Calculated properties

Compound & Symmetry & Case & Theory & Result \\
\hline
AuAlClBr3 & P1, no. 1 & - & r2SCAN+D3(BJ) & CBM effective mass 0.43 m_e \\
Cd4SSe2Te & R3m & -1% biaxial strain in the (10-10) plane & DFT (r2SCAN) & c lattice constant 42.41 angstrom; calculated density 5.461 g cm⁻³; mean nearest-neighbor separation 2.629 angstrom; shortest Cd–X distance (X in the first shell) 2.528 angstrom; longest center-to-vertex distance in the Cd coordination polyhedron 2.815 angstrom; perpendicular strain ε_⊥ along the (10-10) normal 1.070 % \\